DFT results

Formula  Symmetry  System  measured  Functional  Remark  Result
Sc2RuAl  Fm-3m  -  -  r2SCAN meta-GGA  -  elastic constant C44 60.91 GPa; Poisson's ratio (Hill average) 0.326; longitudinal speed of sound in a polycrystal 5.953 km/s; transverse speed of sound in a polycrystal 3.023 km/s; elastic Debye temperature 386.7 K
BaAl$_{2}$SnO$_{6}$ (barium aluminum tin oxide)  R$\bar{3}$, no. 148  -  -  MACE-MPA-0 (machine-learned potential)  -  elastic constant C44 21.23 GPa; highest zone-centre vibration of the computed cell 590.9 cm⁻¹; Poisson's ratio (Hill average) 0.321; longitudinal speed of sound in a polycrystal 6.158 km/s; transverse speed of sound in a polycrystal 3.160 km/s; elastic Debye temperature 429.3 K
Co3PtCu3  R3m  -  -  SevenNet-l3i5 (machine-learned potential)  -  elastic constant C44 51.43 GPa; Poisson's ratio (Hill average) 0.352; longitudinal speed of sound in a polycrystal 5.264 km/s; transverse speed of sound in a polycrystal 2.514 km/s; elastic Debye temperature 365.0 K
CsVCl$_{6}$ (cesium vanadium chloride)  R$\bar{3}$, no. 148  -  -  PET-OMAD-S (machine-learned potential)  -  elastic constant C44 4.42 GPa; Poisson's ratio (Hill average) 0.277; longitudinal speed of sound in a polycrystal 2.391 km/s; transverse speed of sound in a polycrystal 1.327 km/s; elastic Debye temperature 147.7 K
Pb$_{7}$S$_{2}$SeTe$_{4}$  R3m, no. 160  -  -  SevenNet-l3i5 (machine-learned potential)  -  elastic constant C44 32.88 GPa; Poisson's ratio (Hill average) 0.285; longitudinal speed of sound in a polycrystal 3.006 km/s; transverse speed of sound in a polycrystal 1.649 km/s; elastic Debye temperature 172.2 K
Ba$_{2}$Ga intermetallic  I4/mmm, no. 139  -  -  PET-MAD-S 1.6 (machine-learned potential)  -  elastic constant C44 6.58 GPa; Poisson's ratio (Hill average) 0.207; longitudinal speed of sound in a polycrystal 2.340 km/s; transverse speed of sound in a polycrystal 1.423 km/s; elastic Debye temperature 133.3 K
MgTaCo$_{6}$ intermetallic  P4/mmm, no. 123  -  -  SevenNet-0 (machine-learned potential)  -  elastic constant C44 92.70 GPa; Poisson's ratio (Hill average) 0.341; longitudinal speed of sound in a polycrystal 4.927 km/s; transverse speed of sound in a polycrystal 2.422 km/s; elastic Debye temperature 352.9 K
Hf3Au2CuAl3  P-62m  -  -  PET-MAD-S 1.6 (machine-learned potential)  -  elastic constant C44 100.4 GPa; Poisson's ratio (Hill average) 0.302; longitudinal speed of sound in a polycrystal 4.476 km/s; transverse speed of sound in a polycrystal 2.386 km/s; elastic Debye temperature 306.8 K
MgTaRh$_{2}$ intermetallic  P4/mmm, no. 123  -  -  PET-OMat-S (machine-learned potential)  -  elastic constant C44 64.91 GPa; Poisson's ratio (Hill average) 0.315; longitudinal speed of sound in a polycrystal 4.289 km/s; transverse speed of sound in a polycrystal 2.231 km/s; elastic Debye temperature 295.4 K
LiGaC (lithium gallium carbide)  F$\bar{4}$3m, no. 216  -  -  DFT (PBEsol)  -  elastic constant C44 106.9 GPa; Poisson's ratio (Hill average) 0.133; longitudinal speed of sound in a polycrystal 7.762 km/s; transverse speed of sound in a polycrystal 5.051 km/s; elastic Debye temperature 765.3 K
CaNi$_{2}$GaSi (calcium nickel gallium silicide)  I4mm, no. 107  -  -  PET-OMat-S (machine-learned potential)  -  elastic constant C44 43.72 GPa; Poisson's ratio (Hill average) 0.342; longitudinal speed of sound in a polycrystal 4.930 km/s; transverse speed of sound in a polycrystal 2.415 km/s; elastic Debye temperature 319.1 K
Ni$_{2}$CrAl$_{3}$O$_{8}$ (nickel chromium aluminum oxide)  R$\bar{3}$m, no. 166  -  -  rigid-ion Morse (force field)  -  elastic constant C44 71.21 GPa; Poisson's ratio (Hill average) 0.331; longitudinal speed of sound in a polycrystal 8.339 km/s; transverse speed of sound in a polycrystal 4.192 km/s; elastic Debye temperature 657.5 K
AsBa$_{2}$F$_{2}$SbZn$_{2}$  P4mm, no. 99  -  -  DFT-LDA  -  elastic constant C44 23.99 GPa; Poisson's ratio (Hill average) 0.311; longitudinal speed of sound in a polycrystal 3.893 km/s; transverse speed of sound in a polycrystal 2.037 km/s; elastic Debye temperature 245.2 K
wurtzite zinc monoselenide  -  at 4 GPa  ZnSe (F-43m) at ambient pressure: Poisson's ratio = 0.28 (polycrystal, CVD), longitudinal speed of sound = 4.37 km/s, transverse speed of sound = 2.46 km/s; ZnSe (sphalerite, F-43m) at ambient pressure: Debye temperature = 278 K (0 K)  PET-OMAD-S (machine-learned potential)  -  elastic constant C44 22.82 GPa; Poisson's ratio (Hill average) 0.343; longitudinal speed of sound in a polycrystal 4.520 km/s; transverse speed of sound in a polycrystal 2.210 km/s; elastic Debye temperature 267.3 K
ordered Sr$_{0.5}$Ca$_{0.5}$AgP  P$\bar{3}$m1, no. 164  -  -  PET-OMAD-S (machine-learned potential)  -  elastic constant C44 33.34 GPa; Poisson's ratio (Hill average) 0.251; longitudinal speed of sound in a polycrystal 4.602 km/s; transverse speed of sound in a polycrystal 2.653 km/s; elastic Debye temperature 316.5 K
Al$_{2}$CrIr$_{2}$NiTi$_{2}$  P$\bar{4}$m2, no. 115  -  -  DFT (PBEsol)  -  elastic constant C44 128.1 GPa; Poisson's ratio (Hill average) 0.312; longitudinal speed of sound in a polycrystal 5.750 km/s; transverse speed of sound in a polycrystal 3.006 km/s; elastic Debye temperature 421.2 K
FePtPdMn intermetallic  I$\bar{4}$m2, no. 119  -  -  SevenNet-l3i5 (machine-learned potential)  not the ground state  elastic constant C44 90.30 GPa; Poisson's ratio (Hill average) 0.350; longitudinal speed of sound in a polycrystal 4.949 km/s; transverse speed of sound in a polycrystal 2.374 km/s; elastic Debye temperature 326.5 K
ordered Cd$_{0.75}$Hg$_{0.25}$Se$_{0.5}$Te$_{0.5}$  P3m1, no. 156  -  -  DFT (PBEsol)  -  elastic constant C44 11.61 GPa; Poisson's ratio (Hill average) 0.362; longitudinal speed of sound in a polycrystal 3.197 km/s; transverse speed of sound in a polycrystal 1.487 km/s; elastic Debye temperature 158.2 K
Mg6Rh2Pt  P-3m1  -  -  PET-OMAD-S (machine-learned potential)  -  elastic constant C44 26.75 GPa; Poisson's ratio (Hill average) 0.308; longitudinal speed of sound in a polycrystal 4.543 km/s; transverse speed of sound in a polycrystal 2.391 km/s; elastic Debye temperature 312.1 K